Computed values

With r²SCAN+rVV10, we obtain for K8Sb2Te (Immm) an electron mass (along a) of 0.21 m_e, an electron mass (along b) of 0.22 m_e and an electron mass (along c) of 0.22 m_e.
Calculations on triclinic C<sub>15</sub>H<sub>14</sub>N<sub>2</sub>OS (P-1) with r²SCAN+rVV10 yield an electron mass (at 3° from [1−10]) of 1.5 m_e, an electron mass (at 10° from c) of 9.3 m_e and an electron mass (at 20° from [110]) of 21 m_e.
With r²SCAN, we obtain for hexagonal Y(OH)<sub>3</sub> (P6<sub>3</sub>/m) an electron mass (in the ab plane) of 0.65 m_e and an electron mass (along c) of 0.59 m_e.
With r²SCAN, we obtain for trigonal RbKSeO<sub>3</sub> (P-3m1) an electron mass (in the ab plane) of 1.4 m_e and an electron mass (along c) of 2.2 m_e.
Calculations on rhombohedral CdMn<sub>3</sub>Br<sub>8</sub> (R-3m) with r²SCAN+U+rVV10 yield an electron mass (in the ab plane) of 0.38 m_e and an electron mass (along c) of 0.79 m_e.
Calculations on In12Ga4Rh2O15 (Pmn21) with r²SCAN yield an electron mass (along a) of 0.42 m_e, an electron mass (along b) of 0.59 m_e and an electron mass (along c) of 6.5 m_e.
With r²SCAN+U+rVV10, we obtain for orthorhombic Cs<sub>2</sub>NiAuO<sub>4</sub> (Fdd2) an electron mass (along b) of 25 m_e.
Calculations on triclinic K<sub>2</sub>Cu<sub>3</sub>CoF<sub>12</sub> (P-1) with r²SCAN+U yield an electron mass (at 3° from b) of 0.99 m_e, an electron mass (at 24° from the normal to the ab plane) of 23 m_e and an electron mass (at 10° from the normal to the bc plane) of 46 m_e.
With r²SCAN+U, we obtain for trigonal PbNiTeO<sub>6</sub> (P-31c) an electron mass (in the ab plane) of 0.25 m_e and an electron mass (along c) of 0.29 m_e.
Calculations on trigonal RbCaBiI<sub>6</sub> (P312) with r²SCAN+rVV10 yield an electron mass (in the ab plane) of 1.3 m_e and an electron mass (along c) of 0.75 m_e.
Calculations on monoclinic SrAl<sub>2</sub>TeO<sub>6</sub> (C2/c) with r²SCAN yield an electron mass (at 4° from c) of 1.8 m_e, an electron mass (along b) of 2.8 m_e and an electron mass (at 4° from the normal to the bc plane) of 4.7 m_e.
Calculations on monoclinic LaGeSe<sub>3</sub> (P2<sub>1</sub>/c) with r²SCAN+rVV10 yield an electron mass (at 11° from the normal to the bc plane) of 0.46 m_e, an electron mass (along b) of 0.78 m_e and an electron mass (at 11° from c) of 3.1 m_e.
Calculations on K3Re2NCl10 (I4/mmm) with r²SCAN+rVV10 yield an electron mass (in the ab plane) of 6.2 m_e and an electron mass (along c) of 1.1 m_e.
Calculations on tetragonal LiAcPH (P4/nmm) with r²SCAN yield an electron mass (in the ab plane) of 0.24 m_e and an electron mass (along c) of 8.6 m_e.
With r²SCAN, we obtain for tetragonal Li<sub>2</sub>BaZrF<sub>8</sub> (I-4) an electron mass (in the ab plane) of 25 m_e.
Calculations on monoclinic KSr(NH<sub>2</sub>)<sub>3</sub> (P2<sub>1</sub>/c) with r²SCAN yield an electron mass (at 8° from the normal to the ab plane) of 0.41 m_e, an electron mass (at 8° from a) of 0.51 m_e and an electron mass (along b) of 0.52 m_e.
With r²SCAN, we obtain for tetragonal K<sub>3</sub>IF<sub>8</sub> (I4/mmm) an electron mass (in the ab plane) of 3.4 m_e and an electron mass (along c) of 6.5 m_e.
Calculations on triclinic C<sub>6</sub>H<sub>6</sub>CeNO<sub>8</sub>S (P-1) with r²SCAN+rVV10 yield an electron mass (at 6° from c) of 5.3 m_e and an electron mass (at 15° from [1−10]) of 29 m_e.
With r²SCAN, we obtain for CsKLiH3 (P21/m) an electron mass (along c) of 0.80 m_e, an electron mass (along b) of 1.2 m_e and an electron mass (normal to the bc plane) of 2.1 m_e.
With r²SCAN+U, we obtain for monoclinic Cu<sub>3</sub>NiO(PO<sub>4</sub>)<sub>2</sub> (P2<sub>1</sub>/c) an electron mass (at 17° from the normal to the ab plane) of 12 m_e and an electron mass (at 17° from a) of 27 m_e.
Calculations on CeMnAsO (P4/nmm) with r²SCAN yield an electron mass (in the ab plane) of 3.0 m_e and an electron mass (along c) of 11 m_e.
With r²SCAN+rVV10, we obtain for C16H18OS (P-1) an electron mass (at 4° from a) of 4.1 m_e and an electron mass (at 16° from the normal to the ac plane) of 34 m_e.
With r²SCAN, we obtain for orthorhombic KLaSi(CN<sub>2</sub>)<sub>4</sub> (P2<sub>1</sub>2<sub>1</sub>2) an electron mass (along b) of 1.9 m_e and an electron mass (along a) of 3.6 m_e.
With r²SCAN, we obtain for monoclinic Y<sub>2</sub>RuO<sub>6</sub> (P2<sub>1</sub>/c) an electron mass (at 3° from c) of 0.95 m_e, an electron mass (along b) of 2.1 m_e and an electron mass (at 3° from the normal to the bc plane) of 3.3 m_e.